According to DFT (r2SCAN), scheelite-type ReNaO4 has an average phonon frequency of the Na atoms of 138 1/cm, an average phonon frequency of the Re atoms of 192 1/cm and an average phonon frequency of the O atoms of 469 1/cm.

At the r2SCAN+U level, Cr4OF11 (C2) shows an average phonon frequency of the Cr atoms of 335 1/cm, an average phonon frequency of the O atoms of 388 1/cm and an average phonon frequency of the F atoms of 335 1/cm.

At the r2SCAN+rVV10 level, Cd7MgTe8 (F-43m) shows an average phonon frequency of the Mg atoms of 227 1/cm, an average phonon frequency of the Cd atoms of 95 1/cm and an average phonon frequency of the Te atoms of 106 1/cm.

At the DFT (r2SCAN) level, RhPdO2 delafossite shows a phonon band center of 380 1/cm, a Debye temp. (from avg. phonon frequency) of 729 K, a widest gap in the phonon density of states of 113 1/cm, a vibrational energy at 0 K of 70.7 meV/atom and a constant-volume specific heat capacity at 298 K of 0.304 J g⁻¹ K⁻¹.